[PBEsol] A15 AuTi3: volume of the conventional unit cell = 128.5 Å³, number of formula units Z = 2